DFT results

1. hexagonal AlTaN2 [P63/mmc]: r2SCAN meta-GGA cell volume V 75.28 Å³, number of formula units Z 2, volume per atom 9.410 Å³